At the DFT-r2SCAN level, tetragonal Cu1 Mg3 Sc4 [P4/mmm] shows a shear modulus of 30.4 GPa, a modulus of elasticity of 77.4 GPa, a Poisson's coefficient ν of 0.27, a mass per unit volume of 3.00 g/cm3, a hydrostatic bulk modulus of 55.8 GPa and an A^U of 2.6.